Calculated properties

ferroelectric LiTaO₃, Nᵢ defect
functional: HSE06
emission FWHM at room temperature for electron capture in charge state +3: 0.98 eV

tetragonal TiCoSi [#129], under an applied pressure of 10 GPa
functional: LDA
lowest zone-center optical phonon frequency (negative if imaginary): 180.7 1/cm

two-layer AlTe
functional: r²SCAN+rVV10
remark: this method failed a lab check: work of separation
interlayer separation energy: 0.218 J m-2

orthorhombic BaRhIn₃ [#65]
functional: r²SCAN
mean atomic volume: 26.0 Å³/atom

Mo3SeBr7 [P3m1]
functional: r²SCAN+U+rVV10 shifted to the HSE06 gap
computed absorption onset relative to the band gap: 0.67 eV
energy at which direct absorption first reaches 10 per micrometre: 3.31 eV
α at 589 nm (direct transitions only): 0.00 per μm
photovoltaic efficiency limit of a 0.5 μm film from direct optical transitions: 5.9 %

cubic SrRu₄Bi₁₂ [#204]
functional: r²SCAN+rVV10
CIE L*: 82
colour parameter a*: -1
CIE b*: 3
metric chroma C*ab: 3

orthorhombic Rh₂Se₃ [#60]
functional: r²SCAN+SOC
remark: The undoped crystal's own electrons and holes change the coefficient by 10 μV/K or more up to 10²⁰ per cm³ at 300 K, up to 10²⁰ at 600 K and up to 10²¹ at 900 K, and the second set's often at heavier doping and lower temperature too. Those values, of which some even have their sign reversed, hang on the overlap, and on giving electrons and holes the same relaxation time. r2SCAN can close a real gap. HSE06 gives these bands a gap of 0.20 eV
electrical conductivity per relaxation time σ/τ of the undoped material at room temperature: 7.7 ×10¹⁸ per Ω m s
electrical conductivity per relaxation time σ/τ of the undoped material at 600 K: 10 ×10¹⁸ per Ω m s
electrical conductivity per relaxation time σ/τ of the undoped material at 900 K: 15 ×10¹⁸ per Ω m s

triclinic Y₇Cu₃Te₁₂ [#1]
functional: r²SCAN+rVV10
formation energy from the elements: -1.34 eV/atom

monoclinic Cd₈S₃Se₃Te₂ [#6], Se(S)⁰ defect (site 1 of 2), 32-site supercell, all Δμ = 0 relative to the elemental phases
functional: PBEsol+D3
remark: doubtful: it includes the strain energy of another functional's geometry
defect formation energy: 0.20 eV

tetragonal Ta₂Si [#140], at a temperature of 600 K
functional: r²SCAN
cubic anharmonicity of the forces at classical thermal amplitudes as a percentage of the harmonic term: 15
4ph percentage of the scattering rate of heat-carrying modes: 27
percentage of κ_lat carried by phonon coherences: 0.00

CsCaPuBr6 [P-31c]
functional: r²SCAN+U
site-projected magnetic moment of Pu: 4.81 Bohr magnetons

Sr2In3Ge2 [C2/m]
functional: r²SCAN
formation energy from the elements: -0.45 eV/atom

Ba2AgAuO4 [C2/m]
functional: HSE06
computed E_gap: 2.57 eV

monoclinic RbAgCeBr₅ [#15]
functional: r²SCAN+U
computed Eg (direct): 2.06 eV

monoclinic Sr₃La₄O₉ (110) [#9]
functional: r²SCAN
E_surf: 0.98 J m-2

monoclinic Cu₂HgSiSe₃S [#8]
functional: r²SCAN
pressure coefficient dω/dp of the highest optical phonon: 8.0 cm-1/GPa
−d ln ω_max/d ln V: 1.19
min. Grüneisen γ (modes ≥ 50 cm-1): 0.6
bulk modulus B: 69 GPa

HfZr2Cu [P4/mmm]
functional: GGA-PBEsol
lowest zone-center optical phonon frequency (negative if imaginary): 94.30 1/cm
300 K lattice-scattering resistivity in the basal plane: 31.99 uOhm cm
phonon-limited resistivity along the c axis at room temperature: 49.46 uOhm cm
electron-phonon coupling constant λ: 0.406
electron mean free path at room temperature: 4.611 nm

KInBiH [P3m1]
functional: GGA-PBEsol
shear modulus (VRH average): 12.62 GPa
VRH-averaged elastic modulus E: 31.32 GPa
second-order elastic constant C11: 56.52 GPa
second-order elastic constant C12: 19.42 GPa
second-order elastic constant C13: 10.55 GPa

hexagonal Ti₆MnAs₂ [#189]
functional: r²SCAN
free-carrier plasma frequency: 2.50 eV
vF,rms: 2.44 ×10⁵ m/s
λ × ρ0: 21.3 ×10⁻¹⁶ Ω m²
ωp,min: 1.67 eV
ωp,max: 3.63 eV
ρλ product along the best axis: 10.6 ×10⁻¹⁶ Ω m²

tetragonal SrNi₂P₂ [#139]
functional: r²SCAN
λ: 0.60
percentage of the electron-phonon coupling constant λ from the three lowest branches: 35 %
SC transition temperature (Tc): 2.7 K
superconducting critical temperature Tc (anisotropic calculation): 3.0 K
Tc^McMillan: 3.1 K
Tc (Allen-Dynes): 3.2 K
experiment: SrNi2P2 (phase not stated): superconducting temperature = 1.4 K (single crystal)

orthorhombic Mn₃PdP₂ [#26]
functional: r²SCAN
computed E_gap: 0.00 eV

monoclinic BiAuSnTe₃ [#11]
functional: r²SCAN+rVV10
crystal density: 8.16 g/cm3

tetragonal TiRuAl₂ [#119]
functional: LDA
mean atomic volume: 13.9 Å³/atom

monoclinic SrBiO₃ [#12]
functional: r²SCAN
formation energy from the elements: -1.98 eV/atom